Calculated properties

1. CrCu8 in I4/mmm: HSE06 hybrid DFT (remark: another spin order may be lower) net magnetic moment 4.49 μB per formula unit
2. FeNi in Pm-3m: DFT (PBEsol) total spin moment per formula unit 3.42 μB
3. alpha-Hf2O(PO4)2 in C2/m: r2SCAN meta-GGA total magnetic moment per formula unit 0.00 μB
4. Ti2Ru2Si in R3m: r2SCAN meta-GGA total magnetic moment per formula unit 1.0 μB